First-principles data

r2SCAN+rVV10 predicts that the (110) facet of rock salt EuS (terminated by half a plane of EuS, with EuS beneath) has a work function of 2.40 eV. As measured, EuS (cubic, Fm-3m) has a work function of 3.3 eV.
r2SCAN meta-GGA gives orthorhombic YO [Fddd] an electrons per atom (filled shells, Y 4d) of 1.4, a band centre from the Fermi level (filled shells, Y 4d) of -4.13 eV, an electrons per atom (filled shells, O 2p) of 4.9 and a band centre from the Fermi level (filled shells, O 2p) of -5.55 eV.
r2SCAN meta-GGA gives tetragonal Sc2Ru5AlSi2 [P4/mbm] a plasma frequency of 3.42 eV, a rms Fermi velocity of 3.34 ×10⁵ m/s, a resistivity times mean free path of 15.7 ×10⁻¹⁶ Ω m², a lowest plasma frequency of 2.53 eV, a highest plasma frequency of 4.73 eV and a resistivity times mean free path along best axis of 8.92 ×10⁻¹⁶ Ω m².
HSE06 hybrid DFT predicts that MnFe3 [Pm-3m] has a lowest optical phonon at the zone centre (negative if imaginary) of 192.7 cm⁻¹.
r2SCAN meta-GGA gives orthorhombic LaCu3Si [Cmcm] a plasma frequency of 3.56 eV, a rms Fermi velocity of 4.41 ×10⁵ m/s, a resistivity times mean free path of 18.3 ×10⁻¹⁶ Ω m², a lowest plasma frequency of 3.30 eV, a highest plasma frequency of 3.70 eV and a resistivity times mean free path along best axis of 16.9 ×10⁻¹⁶ Ω m².
r2SCAN meta-GGA predicts that CaGe2O5 [P-1] has an elastic constant (C24) of 32.8 GPa, an elastic constant (C25) of 3.8 GPa, an elastic constant (C26) of -17.0 GPa, an elastic constant (C34) of -15.7 GPa, an elastic constant (C35) of 9.8 GPa and an elastic constant (C36) of -13.4 GPa.
r2SCAN meta-GGA predicts that the (0001) facet of hexagonal CoRu7 [P-6m2] (CoRu3-terminated, with 4 Ru beneath) has a work function of 4.90 eV.
r2SCAN+rVV10 predicts that monoclinic MoTeCl2O2F4 [Cm] has a net magnetic moment of 0.00 μB/atom.
r2SCAN + SOC gives tetragonal CrRhSbO6 [P4_2nm] a magnetic anisotropy constant of 0.18 MJ/m³, a magnetic anisotropy energy of 0.11 meV per magnetic atom, a magnetic anisotropy field of 1.8 T, a magnetic hardness parameter of 1.94, a bound on the energy product of 12 kJ/m³ and a spin magnetisation of 0.24 T.
r2SCAN meta-GGA gives monoclinic RbNaZnS2 [C2/c] a r2SCAN gap without the coupling of 3.00 eV.
DFT (PBEsol) predicts that tetragonal HfAuAg [I4mm] has an elastic constant C44 of 68.99 GPa.
r2SCAN meta-GGA predicts that orthorhombic Mn2AsP [Pmmn] has a states at the Fermi level of 0.45 per eV per atom.
r2SCAN+rVV10 with HSE06 band edges gives a native Cd interstitial in tetragonal MgCdTe2 [I-42d] (remark: further charges may be stable) a transition level above valence band (+2/+1) of 1.41 eV, a transition level below conduction band (+2/+1) of 1.04 eV, a transition level above valence band (+1/0) of 1.59 eV and a transition level below conduction band (+1/0) of 0.86 eV.
r2SCAN meta-GGA gives Mn2Co2IrPtAl2 [P-4m2] a site moments (Mn) of 3.41 μB, a site moments (Ir) of 0.13 μB, a site moments (Pt) of 0.21 μB and a site moments (Al) of -0.08 μB.
r2SCAN+rVV10 predicts that triclinic C12H12Cl3NO2 [P-1] has a field gradient Vzz (N) of -8.40 ×10²¹ V/m², a field gradient's asymmetry (N) of 0.15, a quadrupole coupling size (N) of 4.15 MHz and a highest NQR line (N) of 3.27 MHz.
PET-OMAD-S (machine-learned potential) gives tetragonal BeHgPbSe4 [I-4] a formation energy of -0.29 eV/atom.
r2SCAN+rVV10 predicts that Rb2Cr2SnSe6 [C2/m] has an energy above hull of 8 meV/atom, a cohesive energy of 3.59 eV/atom, a density of 4.82 g/cm³ and a formation energy with spin-orbit coupling of -0.970 eV/atom.
HSE06 hybrid DFT gives Cd3Hg2S5 [R3m] (remark: without LO-TO splitting) a highest zone-center phonon frequency of 294 cm-1.
DFT-LDA predicts that monoclinic Ni3AlAg2Cu9 [Cm] has a calculated band gap of 0.00 eV.
r2SCAN meta-GGA predicts that the interface between HfRu and H-terminated diamond(100) has an interface energy of 2.79 J/m².
r2SCAN+U predicts that perovskite RbUO3 has a rms displacement along one axis at 0 K (Rb) of 0.045 Å, a rms displacement along one axis at 0 K (U) of 0.024 Å and a rms displacement along one axis at 0 K (O) of 0.064 Å.
r2SCAN meta-GGA predicts that tetragonal Ca2IrPd3Sb4 [P-4m2] has a wavelength (dip in reflectance) of 500 nm and a reflectance (dip in reflectance) of 33 %.
r2SCAN meta-GGA predicts that Y replacing Ti at the interface between C49-TiSi2(010) and Si(001) (1.69×10¹⁴ cm⁻²) (remark: a lone dopant may differ; an idealized interface; this method failed its lab check) has a shift of the electron barrier (doped less clean) of -0.04 eV.
r2SCAN meta-GGA predicts that orthorhombic K4Li2AlGaP4 [I222] ((001) biaxial strain, ε = -1.5%) has a mean electron effective mass of 0.72 m_e.